Compound & Symmetry & Case & Functional & Result \\
\hline
NbRu3 & P63/mmc & - & HSE06 & density of states N(E) averaged over approximately EF ± 0.2 eV 0.901 states/eV per atom \\
NbGe & Immm & +0.75% uniaxial strain along [100] & PBEsol & density of states N(E) averaged over approximately EF ± 0.2 eV 0.304 states/eV per atom; Fermi-surface average of vF 3.191 10⁵ m/s; energy relative to the unstrained structure 0.280 meV per atom; σ_uniaxial (tensile > 0) 0.960 GPa \\
InNi6Mo & P4/mmm, no. 123 & - & SCAN & density of states N(E) averaged over approximately EF ± 0.2 eV 0.839 states/eV per atom \\
ZnSc3Mg & Cmcm, no. 63 & (010)-oriented surface, 9.5 Å thick film & PBEsol & density of states N(E) averaged over approximately EF ± 0.2 eV 1.354 states/eV per atom \\